The (110) surface plane of ClF₂NaSn in P2₁/m (10.0 Å film) was studied in HISS, where its calculated smallest direct gap equals 5.141 eV.

Within r²SCAN, AlCrSe3 in Pnma (at 600 K) is found to have a lattice thermal conductivity of 5.9 W/(m K), an isotopically pure lattice thermal conductivity of 6.0 W/(m K), a lattice thermal conductivity in 100 nm grains of 3.7 W/(m K), a lattice thermal diffusivity of 3.5 mm²/s, an isochoric heat capacity of 1.69 MJ/(m³ K) and a heat capacity weighted anharmonic linewidth percent of frequency of 1.6.

La₂P₃Sc in P-3m1 was studied in r²SCAN, where its electrons per atom (filled shells, La 5d) equals 2.0, its electrons per atom (filled shells, La 4f) equals 0.2, its band centre from the Fermi level (filled shells, La 4f) equals -1.34 eV, its electrons per atom (filled shells, Sc 3d) equals 1.6, its electrons per atom (filled shells, P 3p) equals 4.0 and its band centre from the Fermi level (filled shells, P 3p) equals -1.83 eV.

Within r2SCAN shifted to the HSE06 gap, PrGeBO5 in P31 (remark: 4f levels left out) is found to have an onset of direct absorption at 1 per μm of 6.59 eV, a calculated onset above band gap of 0.55 eV, an onset of direct absorption at 10 per μm of 7.23 eV, a direct absorption at 589 nm of 0.00 per μm and an efficiency of an ideal solar cell 0.5 μm thick by direct absorption of 0.0 %.

AlBCaO₄ in Ccc2 (at 300 K) was studied in r²SCAN, where its lattice thermal conductivity within one 100 nm grain (a) equals 2.6 W/(m K), its lattice thermal conductivity within one 100 nm grain (b) equals 1.9 W/(m K) and its lattice thermal conductivity within one 100 nm grain (c) equals 3.9 W/(m K).

Within optPBE-vdW, MnHgSe2 in R-3m is found to have a density of states within about 0.2 eV of the Fermi level of 0.300 states/eV per atom, a mean Fermi velocity of 2.422 10⁵ m/s, a spin polarisation near the Fermi level of -39.46 % and a largest spin moment on one atom of 2.961 μB.

Within r²SCAN, AgTiNbO5 in P21/m is found to have a calculated band gap of 2.42 eV.

Ba4In6O13 in Iba2 was studied in r²SCAN, where its mean on site force constant (Ba) equals 106 N/m, its mean on site force constant (In) equals 270 N/m and its mean on site force constant (O) equals 149 N/m.

Within r²SCAN, Ba₅In₂ in Ibam is found to have a magnetisation of 0.001 T and a spin polarisation at Fermi level of 78 %.

FeAs2 in Pnnm (at 300 K) was studied in r²SCAN, where its cubic forces at classical thermal displacements percent of harmonic equals 12, its four phonon percent of heat carrying phonons scattering equals 6 and its tunnelling percent of conductivity equals 0.00.

Within MACE-MPA-0 (machine-learned potential), Nb3RuMo4 in P4/mmm is found to have a volume of 16.3 Å³ per atom.

Within r²SCAN, Ni₄Sc₂Zn₃ in Cmce is found to have a states at the Fermi level per eV per atom of its element (Sc 3d) of 0.70, a states at the Fermi level per eV per atom of its element (Ni 3d) of 0.41 and a states at the Fermi level per eV per atom of its element (Zn 3d) of 0.015.

Within r²SCAN, F₆LiRb₂Ru in Fm-3m is found to have a formation energy of -2.67 eV per atom.

CrFO₃Se in P-1 (at 300 K) was studied in r2SCAN+U, where its frequency below which heat is carried in 100 nm grains (50%) equals 87 cm-1 and its frequency below which heat is carried in 100 nm grains (90%) equals 288 cm-1.

Within r2SCAN+rVV10 with HSE06 band edges, Mg on Ga's site in HgGa4Sb4Te in R3m (site 3a at 0 0 0.2) is found to have a transition level above valence band (0/-1) of 0.02 eV and a transition level below conduction band (0/-1) of 0.55 eV.

Within r2SCAN with HSE06 band edges, Li on Mg's site in MgGe2O5 in P-1 (remark: further charges may be stable) is found to have a zero phonon line (electron capture at charge 0) of 3.24 eV, a relaxation energy (electron capture at charge 0) of 1.20 eV, a mean phonon energy (electron capture at charge 0) of 63 meV, a lower bound on the Huang Rhys factor (electron capture at charge 0) of 19.0, a classical barrier to nonradiative capture (electron capture at charge 0) of 0.87 eV and an emission peak if radiative (electron capture at charge 0) of 2.04 eV.

Within r2SCAN+rVV10, bilayer Sr2FeO3Br (remark: this method failed a lab check: normal stiffness) is found to have a normal stiffness of 34.3 GPa/nm.

The (110) surface plane of CsS₄Sb₂ in P-1 was studied in r2SCAN+rVV10, where its surface energy equals 0.31 J/m².

Na₂O₈P₂Th in C2/c was studied in r²SCAN, where its distance to the next valence band equals 0.00 eV.

Cu₃Ni₄O₄₈SnV₁₆ in C2 was studied in HSE06, where its calculated band gap equals 1.61 eV.

Within r²SCAN, NbW₈ in I4/mmm is found to have a states at the Fermi level per eV per atom of its element (Nb 4d) of 0.31 and a states at the Fermi level per eV per atom of its element (W 5d) of 0.28.

The (11-20) surface plane of Rb₃SbSeTe₃ in R3m was studied in r2SCAN+rVV10, where its surface ionization energy equals 3.79 eV.

Within r2SCAN+rVV10 with HSE06 band edges, a sodium self-interstitial (Naᵢ) in HgNa₄P₂ in R-3m (in the growth that favours it most) (remark: further charges may be stable) is found to have a formation energy with Fermi level at valence band top (charge +1) of -0.65 eV.

Within PBEsol, a neutral iridium vacancy defect (Vac_Ir) in GaIr₃La₂ in R-3m (24-atom cell) is found to have a density of states within about 0.4 eV of the Fermi level of 0.562 states/eV per atom.

Within r²SCAN, Fe₃Sc₂Si in Amm2 is found to have a site moments (Si) of -0.03 μB.

Ca₂CoLa₆Ru in Fm-3m was studied in r²SCAN, where its states at the Fermi level equals 1.05 per eV per atom.

Within r2SCAN+U+rVV10, Cl₆MnNa₂ in R-3 is found to have a formation energy of -1.48 eV per atom.

Within r2SCAN+rVV10, AgMg(110) on Si2N2O(110) (sinoite structure) is found to have a spacing of 1.76 Å.

Mg2CdZnS4 in P-42m was studied in PBEsol, where its static dielectric constant equals 7.9.

CaLa₂O₂ in I4/mmm was studied in MACE-MPA-0 (machine-learned potential) (remark: doubtful: it relaxed to a cell whose proportions differ from the given one's by over 8%), where its elastic constant C44 equals 8.99 GPa, its Poisson's ratio (Hill average) equals 0.295, its longitudinal speed of sound in a polycrystal equals 3.880 km/s, its transverse speed of sound in a polycrystal equals 2.091 km/s and its elastic Debye temperature equals 226.5 K.

Al₄CoSc₅ in P4/mmm was studied in r²SCAN, where its elastic constant (C11) equals 126 GPa, its elastic constant (C12) equals 60.2 GPa, its elastic constant (C13) equals 76.1 GPa, its elastic constant (C33) equals 89.3 GPa, its elastic constant (C44) equals 89.8 GPa and its elastic constant (C66) equals 92.6 GPa.

Within r²SCAN, FeGe₄La₂Zn₂ in I4/mmm is found to have an elastic constant (C11) of 138 GPa, an elastic constant (C12) of 48.5 GPa, an elastic constant (C13) of 45.4 GPa, an elastic constant (C33) of 153 GPa, an elastic constant (C44) of 37.8 GPa and an elastic constant (C66) of 41.5 GPa.